Computed values

SOGGA run on chromium monocarbide (CrC) (space group Fm3̄m, No. 225), +1.6% (110) biaxial strain finished: density of states within about 0.2 eV of the Fermi level = 1.088 states/eV per atom, mean Fermi velocity = 2.726 10⁵ m/s, spin polarisation near the Fermi level = 40.20 %, largest spin moment on one atom = 0.828 μB, energy relative to the unstrained cell = 5.393 meV/atom, mean in-plane stress, positive in tension = 7.299 GPa
r2SCAN+rVV10 run on ZrPd₂In (space group P6₃/mmc, No. 194) finished: density of states within about 0.2 eV of the Fermi level = 0.582 states/eV per atom
TPSS run on CaAg₂In (space group Fm3̄m, No. 225) finished: density of states within about 0.2 eV of the Fermi level = 0.432 states/eV per atom, mean Fermi velocity = 8.118 10⁵ m/s
TM run on Sc₄PtAg₂Ga (space group R3̄m, No. 166) finished: density of states within about 0.2 eV of the Fermi level = 0.769 states/eV per atom
HSE06 run on Fe₂Pt₅Ni₃ (space group P4/mmm, No. 123) finished: density of states within about 0.2 eV of the Fermi level = 0.384 states/eV per atom, spin polarisation near the Fermi level = -44.71 %, largest spin moment on one atom = 3.499 μB
LAK run on Ru₂NiSnSi₂ (space group P4/mmm, No. 123) finished: density of states within about 0.2 eV of the Fermi level = 0.352 states/eV per atom
HSE06 run on Y₃RuPb₃Ge₂ (space group P6̄2m, No. 189), in the Y₃RuGa₃Ge₂ lattice (remark: doubtful) finished: density of states within about 0.2 eV of the Fermi level = 0.348 states/eV per atom
rSCAN run on Nb2CuGe (space group P4/mmm) finished: density of states within about 0.2 eV of the Fermi level = 0.396 states/eV per atom, mean Fermi velocity = 5.600 10⁵ m/s